DFT results

Q: What does r2SCAN meta-GGA give for MgCoZn2 (space group I4/mmm)?
A: The ε″ (interband, 0.5 eV) is 7.1, the ε″ (interband, 0.75 eV) is 14, the ε″ (interband, 1 eV) is 21, the ε″ (interband, 1.25 eV) is 32, the ε″ (interband, 1.5 eV) is 32 and the ε″ (interband, 2 eV) is 28.

Q: What does a learned potential give for Se-Te-Ge glass (36.1 at.% Te and 18 at.% Ge, balance Se)?
A: The mass density (ρ) is 4.660 g/cc, the number density is 29.424 atoms/nm³ and the mean coordination number ⟨r⟩ is 2.406.

Task: estimate the r²SCAN+rVV10 result for tantalum silicon oxide glass (Ta₀.₈₈Si₀.₁₂O₂.₄₄) (remark: a learned potential made the glass).
Answer: ⟨Z*⟩ of O -2.42 e, ⟨Z*⟩ of Si 3.90 e and ⟨Z*⟩ of Ta 6.19 e

Task: estimate the r²SCAN and r²SCAN+rVV10 result for Cs₆K₃AlSb₄ (space group P6₃/mmc).
Answer: ε∞ 6.02, lattice contribution to the permittivity ε_latt 4.57, optical refractive index 2.45, refractive index anisotropy (Δn) 0.293, reflectivity below the band gap 0.177 and electronic polarizability 88.9 Å³ per formula unit

Q: What does SCAN give for In4Hf2GeO12 (space group P1) (remark: doubtful: it includes the strain energy of another functional's geometry)?
A: The formation enthalpy is -2.4 eV per atom.

Task: estimate the r²SCAN+rVV10 result for Fm-3m Ag(111) on P2/c LuTaO4(010).
Answer: shortest interatomic distance across the interface 2.53 Å and potential step due to the interface dipole 0.509 eV

Q: What does r2SCAN meta-GGA give for TiNbAl (space group P63/mmc)?
A: The average Bader volume of Ti is 12.1 Å^3, the average Bader volume of Nb is 19.3 Å^3 and the average Bader volume of Al is 18.7 Å^3.

Task: estimate the HSE06+SOC result for hole transport in ZnAlON (space group Pmc2₁).
Answer: Seebeck coefficient at 600 K and a carrier concentration of 1e+18 cm⁻³ 705 uV/K, Seebeck coefficient at 600 K and a carrier concentration of 1e+19 cm⁻³ 507 uV/K, Seebeck coefficient at 600 K and a carrier concentration of 1e+20 cm⁻³ 312 uV/K and Seebeck coefficient at 600 K and a carrier concentration of 1e+21 cm⁻³ 134 uV/K

Q: What does HSE06 hybrid DFT give for As (space group Cmce)?
A: The calculated monolayer band gap is 1.41 eV.

Task: estimate the r²SCAN+rVV10 result for InGeIBr₄ (space group C2/m).
Answer: E_exf 8.7 meV/Å², exfoliation energy E_exf 56 meV per atom, rigid-layer exfoliation energy 11.5 meV/Å² and monolayer IP 6.64 eV

Q: What does r²SCAN+SOC give for the LaZn₄(110) surface (space group Cmcm) (thickness t = 21.3 Å) (remark: doubtful)?
A: The DOS within ~0.2 eV of EF is 0.564 states/eV per atom.

Task: estimate the r2SCAN meta-GGA result for CeCuS₂ (space group P2₁/c) (temp. 300 K).
Answer: phonon thermal conductivity (κph) 1.1 W/m-K, lattice contribution to thermal conductivity in the isotopically pure limit 1.1 W/m-K, lattice thermal conductivity κL for 100 nm grains 0.89 W/m-K, phonon thermal diffusivity Dph 0.58 mm²/s, constant-volume volumetric heat capacity ρc_v 1.92 MJ/(m³ K) and heat-capacity-weighted anharmonic linewidth-to-frequency ratio in percent 6.6

Task: estimate the r2SCAN meta-GGA result for DyMgSn (space group I4/mmm).
Answer: interstitial electron count per f.u. 0.03

Task: estimate the r2SCAN meta-GGA result for Pd₂Pt₆In (space group Imm2).
Answer: calculated band-gap energy 0.0 eV

Q: What does r²SCAN with HSE06 band edges give for a substitutional sulfur impurity at the oxygen site (SO) in berlinite-type GaPO₄ (multiplicity 6, Wyckoff letter c, fractional position 0.13, 0.73, 0.8)?
A: The ZPL position for electron capture by a center of charge +1 is 5.05 eV, the lattice relaxation energy for electron capture by the +1 charge state is 1.10 eV, the average phonon energy ⟨ħω⟩ for electron trapping at a defect of charge +1 is 73 meV, the lower bound to the Huang-Rhys S factor for electron capture at a centre in charge state +1 is 15.1 and the luminescence peak if a centre of charge +1 captures an electron radiatively is 3.95 eV.

Task: estimate the DFT-LDA result for HfZrAuZn (space group P4mm).
Answer: DOS within ~0.2 eV of EF 0.916 states/eV per atom and average Fermi velocity 2.532 10⁵ m/s

Task: estimate the r²SCAN shifted to the HSE06 gap result for Sr2InAlO5 (space group Cmc21).
Answer: zero-frequency electronic refractive index 1.84, ε∞ 3.37, n at 589 nm 1.87, birefringence Δn at long wavelengths 0.033, optical anisotropy Δn (589 nm) 0.034 and V-number 40

Task: estimate the r²SCAN+rVV10 result for SrRuGe (space group P4/nmm).
Answer: G 35.9 GPa, Young modulus 87.7 GPa, lateral contraction ratio ν 0.22, calculated density 6.36 g/cc, hydrostatic bulk modulus 43.1 GPa and universal anisotropic index 2.0

Q: What does r²SCAN+U shifted to the HSE06 gap give for Mg₂FeWO₆ (space group P1)?
A: The zero-frequency electronic refractive index is 2.15, the ε∞ is 4.62, the n at 589 nm is 2.31, the birefringence Δn at long wavelengths is 0.076, the optical anisotropy Δn (589 nm) is 0.193 and the E_onset (direct absorption, α = 1/μm) is 2.32 eV.

Q: What does r2SCAN meta-GGA give for KAg3Cd(CN)6 (space group P312)?
A: The principal component of the electric field gradient at the potassium site is 0.50 ×10²¹ V/m², the asymmetry parameter η of the K EFG tensor is 0.00, the K quadrupolar coupling magnitude is 0.729 MHz, the highest K NQR frequency is 0.364 MHz, the principal component of the electric field gradient at the silver site is -33.3 ×10²¹ V/m² and the asymmetry parameter η of the Ag EFG tensor is 0.03.

Task: estimate the r2SCAN meta-GGA result for Hf₃Ti₄Fe₁₆Sb (space group P4̄3m).
Answer: formation enthalpy -0.2 eV per atom

Q: What does PET-MAD-S 1.6 (machine-learned potential) give for MoAl5 (space group P321)?
A: The formation enthalpy is -0.3 eV per atom.

Q: What does r²SCAN+rVV10 give for orthorhombic ZnGeN₂(010)/orthorhombic CdP₂(110), fit 3?
A: The work of separation W_sep is 1.01 J m⁻², the shortest interatomic distance across the interface is 2.17 Å and the potential step due to the interface dipole is 1.05 eV.

Q: What does r2SCAN meta-GGA give for Ba₂AuZn (space group Amm2)?
A: The hyperbolic bandwidth is 0.00 eV and the average interband ε₂ between 800 and 2500 nm is 35.

Q: What does r²SCAN+rVV10 give for C14H14B2N2NiO8S4 (space group P-1)?
A: The average Bader volume of S is 23.9 Å^3.

Q: What does r²SCAN+rVV10 give for cubic BaF₂(110)/cubic MgSe₂(100)?
A: The work of separation W_sep is 0.612 J m⁻², the shortest interatomic distance across the interface is 1.91 Å and the potential step due to the interface dipole is -1.50 eV.

Q: What does r²SCAN+rVV10 give for indium silicon tin zinc oxide glass (Si/(In+Si+Sn+Zn) = 0.25, Sn/(In+Si+Sn+Zn) = 0.11, Zn/(In+Si+Sn+Zn) = 0.08) (remark: a learned potential made the glass)?
A: The ε∞ is 3.72 and the static dielectric constant (electronic + ionic) is 12.1.

Task: estimate the DFT (PBEsol) result for ordered Mg₀.₇₅Cd₀.₂₅O (space group P4/nmm).
Answer: formation enthalpy -2.3 eV per atom

Q: What does r2SCAN meta-GGA give for Nb₃VGa₂C₂ (space group P3m1)?
A: The 4d orbital population per Nb atom (occupied states) is 4.1, the barycentre of the filled part of the Nb 4d band referenced to the Fermi energy is -3.30 eV, the 3d orbital population per V atom (occupied states) is 3.8, the barycentre of the filled part of the V 3d band referenced to the Fermi energy is -2.51 eV, the 4s orbital population per Ga atom (occupied states) is 1.1 and the barycentre of the filled part of the Ga 4s band referenced to the Fermi energy is -6.47 eV.

Q: What does PET-OMAD-S (machine-learned potential) give for CuIn₃P₂Se₂ (space group P4̄m2)?
A: The formation enthalpy is -0.3 eV per atom.

Q: What does r2SCAN meta-GGA give for Rb2NaBiF6 (space group Fm-3m)?
A: The formation enthalpy is -2.8 eV per atom.

Q: What does DFT (PBEsol) give for LaNiO₃ (space group Imma)?
A: The DOS within ~0.2 eV of EF is 0.370 states/eV per atom.